DFT results

formula	space group	method	result
Fe5Ni6Cu	Cmmm, no. 65	PBEsol	unit cell volume 258.9 Å³; number of formula units Z 2; volume per atom 10.79 Å³
Mn5In3O12	P1, no. 1	r²SCAN+U	conventional cell volume 212.4 Å³; number of formula units Z 1; volume per atom 10.62 Å³
Pd2Si	P-62m	BLYP	unit-cell volume 137.9 Å³; number of atoms in the cell 9
Mo3Zn	Pm-3n, no. 223	r2SCAN	cell volume (Z = 2) 119.8 Å³
TiVMo2N4	P2/m, no. 10	HSE06	unit cell volume (Z = 1) 74.69 Å³; volume per atom 9.336 Å³
RhSbSe	P213, no. 198	r²SCAN+rVV10	unit cell volume (12 atoms) 238.3 Å³
Rh3Au3Zn4	Pmma, no. 51	r2SCAN	conventional cell volume 293.2 Å³; number of atoms in the cell 20
BaAu2BAs	I4mm, no. 107	PBEsol	conventional cell volume 229.0 Å³; number of formula units Z 2
Ba3SrSi8	R32	PET-OMAD-S (machine-learned potential)	unit-cell volume (hexagonal axes, 36 atoms) 874.2 Å³
Ca4CdSi7	P-6m2	r2SCAN	conventional cell volume 255.8 Å³; number of atoms in the cell 12
BiRuO3	R3m	MACE-MPA-0 (machine-learned potential)	unit-cell volume (hexagonal axes) 202.1 Å³; number of formula units Z 3
dysprosium pyrogermanate (Dy2Ge2O7)	P21/c, no. 14	r2SCAN	unit cell volume 536.4 Å³; number of formula units Z 4